First-principles data

HgSb2 [P-3m1] | PBEsol | unit cell volume (3 atoms) 83.28 Å³
niobium trialuminide [No. 194] | PBEsol | unit cell volume 125.9 Å³ | number of formula units Z 2
Y2ZrZn3 [No. 12] | BEEF-vdW | unit cell volume (Z = 2) 257.8 Å³ | volume per atom 21.48 Å³
LiPd3 [Pm-3m] | PBE | unit cell volume 58.70 Å³ | number of atoms in the cell 4
CaNb2Ru3 [No. 123] | mBEEF | unit cell volume 103.3 Å³ | number of atoms in the cell 6
CsRb3Cd2Sn2Te8 [No. 16] | PBEsol | unit cell volume 572.5 Å³ | number of formula units Z 1
Rb3ClBr2 [No. 164] | TM | unit cell volume (6 atoms) 230.6 Å³
AlNbIrTe5 [No. 11] | r2SCAN+rVV10 | unit cell volume (Z = 10) 2210 Å³
Ta11Cr [No. 65] | r2SCAN | unit cell volume (24 atoms) 421.7 Å³ | volume per atom 17.57 Å³
ZnBe3Se4 [No. 31] | r2SCAN+rVV10 | unit cell volume (Z = 2) 292.8 Å³
GdPd [No. 63] | PET-OMATPES (a learned potential that was trained on r2SCAN), at its own relaxed structure and not DFT's | unit cell volume 182.8 Å³ | number of atoms in the cell 8
InGa3AsSb3 [No. 156] | vdW-DF-C09 | unit cell volume (8 atoms) 234.5 Å³
AlB2-type ScZn2 | HSE06 | unit cell volume (Z = 1) 52.88 Å³
Ga4NP3 [No. 160] | PET-MAD-S 1.6 (machine-learned potential) | unit cell volume (hexagonal axes, Z = 3) 429.8 Å³ | volume per atom 17.91 Å³
Zr2TaNb2VN2 [No. 107] | PBEsol | unit cell volume (Z = 4) 462.6 Å³ | volume per atom 14.46 Å³
Sc2TiN3 [No. 164] | r2SCAN | unit cell volume (Z = 1) 63.78 Å³ | volume per atom 10.63 Å³
RbKSiSeS2 [No. 12] | r2SCAN+rVV10 | unit cell volume (24 atoms) 690.7 Å³ | volume per atom 28.78 Å³
KPt2Te3 [No. 166] | r2SCAN+rVV10 | unit cell volume (hexagonal axes, Z = 6) 1055 Å³
SrMg2Au [Cmcm] | r2SCAN | unit cell volume (Z = 4) 418.7 Å³
Fe2(O2)F5 [No. 74] | r2SCAN+U | unit cell volume 464.8 Å³ | number of formula units Z 4
Mg2SnSe3 [No. 71] | PBE+D3(BJ) | unit cell volume (12 atoms) 276.0 Å³
alpha-quartz silica [No. 152] | r2SCAN | unit cell volume (9 atoms) 113.8 Å³
Hf3MoC4 [Pm-3m] | r2SCAN | unit cell volume (8 atoms) 94.73 Å³
BaCa4V5O15 [P1] | PBE+U | unit cell volume 298.5 Å³ | number of atoms in the cell 25
Na2PtO6 [No. 148] | PBE | unit cell volume (hexagonal axes) 319.1 Å³ | number of atoms in the cell 27 | volume per atom 11.82 Å³
α-cobalt(II) iodide [No. 164] | MS2 | unit cell volume (3 atoms) 97.11 Å³
Hf3Rh [No. 225] | r2SCAN | unit cell volume 303.1 Å³ | number of formula units Z 4 | volume per atom 18.94 Å³
Ba4CaZr5O15 [No. 65] | MACE-MPA-0 (machine-learned potential) | unit cell volume 760.7 Å³ | number of formula units Z 2 | volume per atom 15.21 Å³
HfIr7 [No. 225] | PET-OMat-S (machine-learned potential) | unit cell volume 480.7 Å³ | number of formula units Z 4
CaAlSiH [No. 156] | revPBE+D3(BJ) | unit cell volume (4 atoms) 64.88 Å³
Mg3MoN4 [No. 12] | MACE-MPA-0 (machine-learned potential) | unit cell volume (32 atoms) 403.0 Å³
YGeAsO6 [No. 163] | r2SCAN | unit cell volume (Z = 2) 202.7 Å³